Computed values

Task: estimate the r2SCAN+rVV10 result for NbPSe [Immm, no. 71].
Answer: volume of the unit cell 209.3 Å³, number of atoms in the cell 12 and volume per atom 17.44 Å³

Task: estimate the r²SCAN result for Ti$_4$AlN$_3$ [P6$_3$/mmc, no. 194].
Answer: unit cell volume 180.0 Å³, number of atoms in the cell 16 and volume per atom 11.25 Å³

Q: What does r²SCAN give for Ce4Ni15Al5 [P2/m]?
A: The cell volume V is 344.2 Å³, the number of atoms in the cell is 24 and the volume per atom is 14.34 Å³.

Task: estimate the HSE06 result for K$_2$Tl$_3$InBr$_6$ [C2, no. 5].
Answer: cell volume (Z = 2) 910.4 Å³

Q: What does rev-vdW-DF2 give for Bi2O2(C4O4) [C2/m]?
A: The unit-cell volume is 337.4 Å³ and the number of atoms in the cell is 24.

Q: What does r²SCAN give for Mo$_8$SiGe$_3$ [P422, no. 89]?
A: The cell volume (12 atoms) is 180.9 Å³.

Task: estimate the MACE-MPA-0 (machine-learned potential) result for Ca$_3$SO$_6$ [R$\bar{3}$, no. 148].
Answer: unit cell volume (hexagonal axes, 30 atoms) 349.4 Å³ and volume per atom 11.65 Å³

Q: What does r²SCAN give for BeHg$_3$S$_4$ [P$\bar{4}$3m, no. 215]?
A: The conventional cell volume (8 atoms) is 180.0 Å³ and the volume per atom is 22.50 Å³.

Task: estimate the Tersoff (force field) result for Si5Ge3 [P-43m].
Answer: volume of the conventional unit cell 167.6 Å³ and number of formula units Z 1

Q: What does MACE-MPA-0+D3(BJ) (machine-learned potential) give for MgZnO$_2$ [R$\bar{3}$m, no. 166]?
A: The unit cell volume (hexagonal axes, 12 atoms) is 115.5 Å³ and the volume per atom is 9.627 Å³.

Task: estimate the MACE-MPA-0 (machine-learned potential) result for IrCo$_5$Ni [Cmmm, no. 65].
Answer: unit cell volume (28 atoms) 322.6 Å³ and volume per atom 11.52 Å³

Task: estimate the SOGGA result for GaB2NAs2 [P3m1].
Answer: conventional cell volume 77.69 Å³ and number of atoms in the cell 6

Q: What does mBEEF give for Sr4BiBr5 [C2/m]?
A: The unit cell volume (Z = 2) is 797.6 Å³ and the volume per atom is 39.88 Å³.

Q: What does r²SCAN give for LiPbF$_3$ [P6$_3$, no. 173]?
A: The cell volume (10 atoms) is 127.3 Å³.

Task: estimate the MACE-MPA-0 (machine-learned potential) result for TaPd [Pmma, no. 51].
Answer: cell volume (Z = 2) 64.99 Å³

Q: What does r²SCAN give for Cu$_3$PaS$_4$ [P$\bar{4}$3m, no. 215]?
A: The cell volume (Z = 1) is 187.4 Å³ and the volume per atom is 23.43 Å³.

Q: What does PBEsol give for MgHfO$_3$ [I4/mcm, no. 140]?
A: The unit-cell volume (Z = 4) is 243.4 Å³ and the volume per atom is 12.17 Å³.

Q: What does PW91 give for WMo$_2$ [Fmmm, no. 69]?
A: The unit cell volume (12 atoms) is 191.9 Å³.

Task: estimate the r²SCAN result for Mo9Ge [P4/n].
Answer: unit cell volume (Z = 2) 309.6 Å³

Task: estimate the r2SCAN+rVV10 result for Hg$_2$SiF$_5$ [P2$_1$/m, no. 11].
Answer: conventional cell volume 258.9 Å³, number of atoms in the cell 16 and volume per atom 16.18 Å³

Q: What does r2SCAN+rVV10 give for WPtCu [P4/nmm, no. 129]?
A: The cell volume is 84.20 Å³ and the number of atoms in the cell is 6.

Task: estimate the PET-OMat-S (machine-learned potential) result for Ca$_2$ReRh$_3$ [R$\bar{3}$m, no. 166].
Answer: cell volume V (hexagonal axes) 328.8 Å³ and number of atoms in the cell 18

Task: estimate the LDA result for ScAl$_3$O$_6$ [R3, no. 146].
Answer: cell volume V (hexagonal axes) 269.6 Å³ and number of formula units Z 3

Q: What does PBE+D3(BJ) give for SnO [Pmn2$_1$, no. 31]?
A: The unit cell volume is 74.15 Å³, the number of formula units Z is 2 and the volume per atom is 18.54 Å³.

Q: What does PBE give for ZrWO$_5$ [Pmn2$_1$, no. 31]?
A: The cell volume V (Z = 2) is 206.8 Å³.

Q: What does PET-MAD-S 1.6 (machine-learned potential) give for Ca$_2$MgAg$_4$Zn$_3$ [P$\bar{4}$m2, no. 115]?
A: The unit cell volume (10 atoms) is 207.5 Å³.

Task: estimate the r2SCAN+D4 result for Cd$_2$ZnSe$_3$ [P31m, no. 157].
Answer: unit cell volume 316.4 Å³ and number of atoms in the cell 12

Task: estimate the PBE0 result for alpha-LiAlO2 [R-3m].
Answer: unit cell volume (hexagonal axes, Z = 3) 95.64 Å³

Task: estimate the r²SCAN result for Ga$_5$Al$_3$P$_8$ [Amm2, no. 38].
Answer: unit-cell volume 650.6 Å³ and number of formula units Z 2

Task: estimate the r²SCAN result for Mg3CdWO6 [#160].
Answer: cell volume (hexagonal axes, Z = 3) 417.3 Å³

Q: What does r2SCAN+rVV10 give for CuInSeS [I2$_1$2$_1$2$_1$, no. 24]?
A: The unit cell volume is 360.2 Å³ and the number of formula units Z is 4.

Task: estimate the r2SCAN+U+rVV10 result for Cs2AgCrCl6 [Fm-3m].
Answer: unit cell volume 1045 Å³ and number of atoms in the cell 40